Crystal, Space group, Functional, Absorption of a small sphere in water (400 to 700 nm) [μm²/μm³], Absorption of a small sphere in water (700 to 1350 nm) [μm²/μm³]
Ta8Rh, I4/mmm, r2SCAN, 14, 3.8
TiTaRhAu, "P4mm, tetragonal", r2SCAN, 10, 4.3